First-principles data

DFT (r2SCAN) run on chalcopyrite AgGaS2 (I-42d) finished: unit cell volume = 343.8 Å³, number of atoms in the cell = 16, volume per atom = 21.49 Å³
PBE0 run on B2CsO6Ta (#8) finished: cell volume (Z = 2) = 293.4 Å³